According to r2SCAN+U, tetragonal lithium cerium plutonium fluoride (Li2CePuF8) (space group #82) has an E_hull of 40 meV per atom and a crystallographic density D_x of 5.71 g/cm³.
According to r²SCAN, orthorhombic Hf3AsN (space group #63) has a formation energy of -1.33 eV/atom.
At the r2SCAN+rVV10 level, Pm-3m LaSn3(111) on I41/amd Sn(101) shows an interfacial work of separation of 1.19 J/m², a d_min (film–substrate) of 3.01 Å and a work function difference (LaSn3 minus Sn) of -0.353 eV.
At the r2SCAN with independent particles and HSE06's gap, where absorption reaches 1 per μm level, triclinic Be2Si5H10 (space group #2) (remark: by direct transitions alone, 0.34 eV above the indirect gap) shows an E(α = 1 μm⁻¹) of 3.54 eV.
According to r²SCAN, the 119Sn nuclear gamma resonance (NGR) spectrum of orthorhombic Mg3GaSn2 intermetallic (space group #65) has a δ(Sn) relative to CaSnO3 or SnO2 of 2.33 mm/s, a quadrupolar splitting for Sn of -0.95 mm/s, a V_zz at the Sn nucleus of 11.4 ×10²¹ V/m² and a Sn quadrupolar asymmetry parameter η_Q of 0.10.
At the r2SCAN+rVV10 shifted to the HSE06 gap level, monoclinic aluminum telluride (Al2Te5) (space group #12) shows a calculated onset–gap separation (E_onset − E_gap) of 0.45 eV, a photon energy hν at the 10 per micron onset of direct absorption of 2.11 eV and a limiting efficiency of a 0.5-micrometre-thick solar cell based on the direct absorption spectrum of 18.1 %.
According to r²SCAN, a-Al2O3 with a crystalline W3V overlayer, with 2 O/nm² at the interface (remark: a learned potential made the glass; this method failed its lab check) has an eWF of 4.455 eV.
According to r²SCAN, V9Te8 (space group P1) has a compression modulus of 48 GPa.